compound; symmetry; theory; result
ZrSc3; Cmmm, no. 65; PET-OMat-S (machine-learned potential); "unit cell volume 191.8 Å³; number of atoms in the cell 8"
TiScCaBaO6; F-43m, no. 216; GGA-PBEsol; "unit cell volume 512.4 Å³; number of atoms in the cell 40"
bcc Nb; -; DFT-LDA; unit cell volume (2 atoms) 34.30 Å³
Mo3NbTa2; P4/mmm, no. 123; r²SCAN; "unit cell volume 99.83 Å³; number of atoms in the cell 6"
GaPSe3Te; P1; GGA-PBEsol; "unit cell volume 161.4 Å³; number of atoms in the cell 6; volume per atom 26.91 Å³"
CdPbS2; P3m1, no. 156; PET-OMat-S (machine-learned potential); "unit cell volume 123.3 Å³; number of atoms in the cell 4; volume per atom 30.83 Å³"
AlGaNAs; P3m1, no. 156; GGA-PBE; unit cell volume (4 atoms) 68.44 Å³
PdCoRuSi6; Imm2, no. 44; GGA-PBE; "unit cell volume 260.8 Å³; number of formula units Z 2; volume per atom 14.49 Å³"
La2FeAlO6; P4/mmm; PET-OMat-S (machine-learned potential); unit cell volume (Z = 1) 113.2 Å³
Pb2SeTe; Pmn21; r²SCAN+rVV10; "unit cell volume 255.6 Å³; number of atoms in the cell 8"
half-Heusler NiMnSb; F-43m; GGA-PBE; "unit cell volume 206.4 Å³; number of formula units Z 4"
NbNaTe2; P-6m2, no. 187; HSE; "unit cell volume 100.8 Å³; number of formula units Z 1"